First-principles data

Ca1 O12 S3 Sn1 in R3c, rhombohedral by DFT-r2SCAN => formation energy -1.79 eV per atom
Cs2 F6 Ho1 Rb1 in P2₁/c, monoclinic by DFT-r2SCAN => formation energy -3.60 eV per atom
Ca2 Mn1 Pt4 Si3 in P4̄m2, tetragonal by DFT-r2SCAN => quadrupole coupling size (Mn) 23.0 MHz, highest NQR line (Mn) 6.90 MHz
Cd2 La1 Li1 O4 in Cmcm, orthorhombic by DFT-r2SCAN => nearest neighbours (Li–O) 1.89 Å, nearest neighbours (Cd–O) 2.24 Å, nearest neighbours (La–O) 2.49 Å